Computed values

Q: What does r2SCAN+U give for SrAg2CuF6 (P21/c)?
A: The shortest Cu–F bond length is 1.92 Å, the shortest Ag–F bond length is 2.36 Å and the shortest Sr–F bond length is 2.40 Å.

Task: estimate the HISS result for tetragonal AsCd2Cl (I-42d, No. 122) (remark: without LO-TO splitting).
Answer: top zone-centre optical mode 254 cm^-1

Q: What does r2SCAN with HSE06 band edges give for interstitial Ni in BaNiO2 (Cmcm)?
A: The (+1/0) level relative to the valence band maximum is 1.51 eV, the (+1/0) level's depth below the conduction band minimum is 1.17 eV, the (0/-3) level relative to the valence band maximum is 1.74 eV and the (0/-3) level's depth below the conduction band minimum is 0.95 eV.

Q: What does DFT (r2SCAN) give for Na2PtS2 (Cmc21)?
A: The one-dimensional rms displacement of Na atoms at 298 K is 0.142 Å, the one-dimensional rms displacement of Pt atoms at 298 K is 0.087 Å and the one-dimensional rms displacement of S atoms at 298 K is 0.102 Å.

Task: estimate the r2SCAN+rVV10 with HSE06 band edges result for a sulfur monovacancy in monoclinic H10N6P2S (P21/c, No. 14) (in equilibrium with the host's decomposition products).
Answer: charge-state +2 formation energy (EF at the VB maximum) -1.01 eV, charge-state +1 formation energy (EF at the VB maximum) -0.04 eV, charge-state 0 formation energy (EF at the VB maximum) 1.25 eV, charge-state -1 formation energy (EF at the VB maximum) 6.54 eV and charge-state -2 formation energy (EF at the VB maximum) 12.46 eV

Task: estimate the DFT (r2SCAN) result for hexagonal CaGaGe5Mn6 (P-6m2, No. 187).
Answer: calculated bandgap 0.00 eV

Q: What does optB86b-vdW give for P2Se5 (P21/c)?
A: The lattice constant a is 6.931 Å, the cell parameter along the b axis is 20.139 Å, the c-axis lattice parameter is 5.635 Å and the lattice angle β is 113.33 deg.

Q: What does r2SCAN+rVV10 give for monoclinic C6H8N4S (C2/c, No. 15)?
A: The formation energy from the elements is -0.03 eV per atom.